Calculated properties

compound, symmetry, functional, valence spin splitting [meV], valence spin splitting coefficient α [eV Å], conduction spin splitting [meV], conduction spin splitting coefficient α [eV Å]
TlCd2F5, "Cmcm, #63", r²SCAN with spin–orbit coupling, 0.00, 0.00, 0.00, 0.00